DFT-r2SCAN gives SrGa$_{2}$Sn in No. 62 an interband ε$_{2}$ at 0.5 eV of 69, an interband ε$_{2}$ at 0.75 eV of 40, an interband ε$_{2}$ at 1 eV of 25, an interband ε$_{2}$ at 1.25 eV of 29, an interband ε$_{2}$ at 1.5 eV of 32 and an interband ε$_{2}$ at 2 eV of 27.
DFT-r2SCAN predicts that Tb2Fe2Si2C in C2/m has a Tb 5d PDOS at E$_{F}$ (states/eV/Tb atom) of 0.33, a Fe 3d PDOS at E$_{F}$ (states/eV/Fe atom) of 0.55, a Si 3p PDOS at E$_{F}$ (states/eV/Si atom) of 0.14 and a C 2p PDOS at E$_{F}$ (states/eV/C atom) of 0.079.
DFT-r2SCAN predicts that Pt3Ge in Cmcm has an interband ε$_{2}$ at 0.5 eV of 76, an interband ε$_{2}$ at 0.75 eV of 64, an interband ε$_{2}$ at 1 eV of 61, an interband ε$_{2}$ at 1.25 eV of 39, an interband ε$_{2}$ at 1.5 eV of 28 and an interband ε$_{2}$ at 2 eV of 21.
DFT-r2SCAN gives fluorite-type PtSn$_{2}$ (remark: without LO-TO splitting) a highest optical phonon frequency at Γ of 145 cm-1.
r²SCAN shifted to the HSE06 gap predicts that jarlite-type Na$_{2}$Sr$_{7}$Al$_{6}$F$_{34}$ has a lowest photon energy with direct absorption coefficient α$_{dir}$ ≥ 1 μm⁻¹ of 9.76 eV, a calculated absorption onset relative to the band gap of 0.23 eV, a lowest photon energy with direct absorption coefficient α$_{dir}$ ≥ 10 μm⁻¹ of 10.66 eV, an α$_{direct}$ at λ = 589 nm of 0.00 per μm and a photovoltaic efficiency limit of a 0.5 μm film from direct optical transitions of 0.0 %.
DFT-r2SCAN predicts that Pd2CuAu in P4/mmm has an EFG tensor eigenvalue V$_{zz}$ for Pd of 2.92 ×10²¹ V/m², a η$_{Q}$(Pd) of 0.50, a Pd NQCC (absolute value) of 46.6 MHz, a highest nuclear quadrupole resonance frequency of palladium of 13.4 MHz, an EFG tensor eigenvalue V$_{zz}$ for Cu of 0.06 ×10²¹ V/m² and a η$_{Q}$(Cu) of 0.00.
DFT-r2SCAN gives TaIrGa in No. 189 an interband ε$_{2}$ at 3 eV of 25 and an interband ε$_{2}$ at 5 eV of 15.
DFT-r2SCAN gives KAg$_{3}$Mn(CN)$_{6}$ in No. 149 a square root of the per-axis mean-square displacement (MSD) of K at 298 K of 0.185 Å, a square root of the per-axis mean-square displacement (MSD) of Ag at 298 K of 0.214 Å, a square root of the per-axis mean-square displacement (MSD) of Mn at 298 K of 0.143 Å, a square root of the per-axis mean-square displacement (MSD) of C at 298 K of 0.185 Å and a square root of the per-axis mean-square displacement (MSD) of N at 298 K of 0.185 Å.